Within DFT (r2SCAN), orthorhombic ZnRh3Ca3 (space group Cmcm, No. 63) is found to have an energy above the convex hull of 1 meV/atom, a cohesive energy of 3.90 eV/atom, an electronic DOS g(EF) of 0.38 per eV per atom, a γ_bare of 6.23 mJ/(mol K²) and a density ρ of 5.61 g/cm^3. L21 InAg2La was studied in DFT (r2SCAN), where its energy above the convex hull equals 15 meV/atom, its cohesive energy equals 3.42 eV/atom, its electronic DOS g(EF) equals 0.36 per eV per atom, its γ_bare equals 3.36 mJ/(mol K²) and its density ρ equals 8.35 g/cm^3. Within DFT (r2SCAN), K3Ag2MgF9 (space group P4/mmm) is found to have an energy above the convex hull of 29 meV/atom, a cohesive energy of 3.72 eV/atom, an electronic DOS g(EF) of 0.21 per eV per atom, a γ_bare of 7.3 mJ/(mol K²) and a density ρ of 3.88 g/cm^3. In the lab, CaSO4 (Cmcm) shows a standard entropy of 106.7 J/(mol K) (298 K, insoluble form). Within r2SCAN+rVV10, harmonic, monazite-type calcium sulfate (CaSO4) is found to have a ratio of upper to lower edge energy of the lowest-energy phonon gap with the r2SCAN meta-GGA (taken as 1 if gapless) of 1.23, a vibrational zero-point energy at the r²SCAN level of 91.2 meV/atom and a vibrational entropy at 298 K (dispersion-corrected r2SCAN) of 108.6 J/(mol K). hexagonal Zn3Pd2Sc3 (space group P-62m, No. 189) was studied in DFT (r2SCAN), where its energy above the convex hull equals 64 meV/atom, its cohesive energy equals 3.68 eV/atom, its electronic DOS g(EF) equals 0.63 per eV per atom, its γ_bare equals 11.84 mJ/(mol K²) and its density ρ equals 6.28 g/cm^3. Within DFT (r2SCAN), orthorhombic In5Sr (space group Cmmm, No. 65) is found to have an energy above the convex hull of 71 meV/atom, a cohesive energy of 2.57 eV/atom, an electronic DOS g(EF) of 0.44 per eV per atom, a γ_bare of 6.24 mJ/(mol K²) and a density ρ of 6.62 g/cm^3. Within PBEsol+DMFT, LaRu2Ge2 (space group I4/mmm) is found to have an electronic specific heat coefficient of 5.445 mJ/(mol K²). orthorhombic NbSi (space group Cmcm, No. 63) (temperature: 20) was studied in self-consistent phonons (a learned potential corrected by r2SCAN, on DFT's structure as the potential relaxed it when warm), where its S_vib (20 K, SCPH, r2SCAN-corrected MLIP) equals 0 J/(mol K) and its SCPH stabilisation temperature with a machine-learned force field corrected to the r2SCAN level equals 0.0 K. monoclinic Sn2Ni3Cu3 (space group Pm, No. 6) was studied in PBEsol+DMFT, where its electronic specific heat coefficient equals 10.808 mJ/(mol K²). Within DFT (r2SCAN), monoclinic ordered Zr0.75Ti0.25Si (space group Pm, No. 6) is found to have an energy above the convex hull of 25 meV/atom, a cohesive energy of 5.96 eV/atom, an electronic DOS g(EF) of 0.24 per eV per atom, a γ_bare of 1.12 mJ/(mol K²) and a density ρ of 5.30 g/cm^3. orthorhombic Al2Pd8Mn (space group Immm, No. 71) was studied in DFT (r2SCAN), where its energy above the convex hull equals 36 meV/atom, its cohesive energy equals 4.49 eV/atom, its electronic DOS g(EF) equals 0.33 per eV per atom, its γ_bare equals 8.7 mJ/(mol K²) and its density ρ equals 9.69 g/cm^3. Al3BC3 (space group P63cm) was studied in DFT (r2SCAN), where its S_vib(50 K) equals 1.4 J/(mol K), its S_vib(100 K) equals 10.5 J/(mol K), its S_vib(200 K) equals 42.7 J/(mol K), its S_vib(298 K) equals 78.4 J/(mol K), its S_vib(600 K) equals 168.7 J/(mol K) and its S_vib(1000 K) equals 249.2 J/(mol K). hexagonal PdRb2F6 (space group P6_3mc, No. 186) was studied in DFT (r2SCAN), where its S_vib(50 K) equals 42.3 J/(mol K), its S_vib(100 K) equals 106.2 J/(mol K), its S_vib(200 K) equals 206.1 J/(mol K), its S_vib(298 K) equals 278.1 J/(mol K), its S_vib(600 K) equals 422.1 J/(mol K) and its S_vib(1000 K) equals 532.8 J/(mol K). Within PBEsol+DMFT, tetragonal AlSnIr2Fe2Ti2 (space group P-4m2, No. 115) (uniaxial strain ε = -3% along [110]) is found to have an electronic specific heat coefficient of 22.288 mJ/(mol K²). antiperovskite RhMn3N (space group Pm-3m, No. 221) was studied in DFT (r2SCAN), where its energy above the convex hull equals 0.0 meV/atom, its cohesive energy equals 4.50 eV/atom, its electronic DOS g(EF) equals 0.39 per eV per atom, its γ_bare equals 4.65 mJ/(mol K²) and its density ρ equals 7.73 g/cm^3. Within DFT (r2SCAN), monoclinic NiCoZr2 (space group P2_1/m, No. 11) is found to have an energy above the convex hull of 57 meV/atom, a cohesive energy of 5.52 eV/atom, an electronic DOS g(EF) of 0.86 per eV per atom, a γ_bare of 8.08 mJ/(mol K²) and a density ρ of 7.62 g/cm^3.